r²SCAN + spin-orbit coupling predicts that the Sc-Co-Au compound Sc4Co3Au (P4/mmm, No. 123) has an Au orbital moment for magnetization along the c axis of 0.023 Bohr magnetons. PET-MAD-S 1.6 (machine-learned potential) gives the potassium calcium indium chloride KCa2InCl6 (R3, No. 146) a lowest zone-centre optic mode frequency (negative when imaginary) of 43.71 cm^-1. HSE06+BSE predicts that Be2F3I (Cm, No. 8) (+0.5% uniaxial deformation along [010]) has a binding energy of the lowest Q = 0 exciton of 1.524 eV, an optical gap (lowest bright exciton) of 4.738 eV and a BSE refractive index at 589 nm of 1.653. r²SCAN+rVV10 gives tetragonal PrOI (001)/cubic ZrOS (100) a work of separation (WoS) of 0.49 J m⁻², a minimum interfacial distance of 3.06 Å and an interfacial dipole of -0.82 eV. MACE-MPA-0 (machine-learned potential) predicts that ordered Mg0.25Cd0.75S (P-4m2, No. 115) has a volume per atom of 25.5 Å3/atom. r²SCAN+rVV10 predicts that Sb2Te (Cmcm, No. 63) has an energy width ΔE of the hyperbolic window of 0.00 eV and an average interband contribution to Im(ε) in the 800–2500 nm range of 76. DFT (r2SCAN) predicts that the In-Ga-Sn compound In8Ga5Sn (I-4, No. 82) has a 4p orbital population per Ga atom (occupied states) of 1.9, an occupied Ga 4p band center relative to the Fermi level of -3.41 eV, a 5s orbital population per Sn atom (occupied states) of 1.5, an occupied Sn 5s band center relative to the Fermi level of -6.75 eV, a 5p orbital population per Sn atom (occupied states) of 2.4 and an occupied Sn 5p band center relative to the Fermi level of -3.04 eV. r²SCAN+U predicts that NiPd4O5 (Ama2) has a theoretical bandgap of 0.56 eV. HSE06 + spin-orbit coupling gives mobile holes (h⁺) in zirconium cobalt phosphide ZrCoP (Pnma, No. 62) a Seebeck coefficient S at T = 600 K and doping concentration 1e+18 cm⁻³ of -25 μV K⁻¹, a Seebeck coefficient S at T = 600 K and doping concentration 1e+19 cm⁻³ of -24 μV K⁻¹, a Seebeck coefficient S at T = 600 K and doping concentration 1e+20 cm⁻³ of -16 μV K⁻¹ and a Seebeck coefficient S at T = 600 K and doping concentration 1e+21 cm⁻³ of 53 μV K⁻¹. r²SCAN+rVV10 predicts that the cesium plutonium selenide CsPuSe2 (R-3m, No. 166) has a Pu-projected spin moment magnitude from a calculation with spin-orbit coupling of 4.66 Bohr magnetons and a total spin magnetic moment with spin-orbit coupling of 4.85 μB per formula unit. DFT (r2SCAN) gives ordered Hg0.5Zn0.5S (Cm, No. 8) a dimensionless Fröhlich coupling strength for electrons of 0.579, a polaron binding energy for electrons of 15 meV, a polaron effective mass m*p (electron) of 0.13 m0, a Fröhlich coupling constant α for holes of 1.21, a hole polaron binding energy of 33 meV and an effective LO phonon energy ħω_LO of 26 meV. DFT (r2SCAN) predicts that the cobalt palladium platinum germanide Co2PdPtGe2 (P4mm, No. 99) has a magnetic moment per atom of 0.00 μ_B/atom.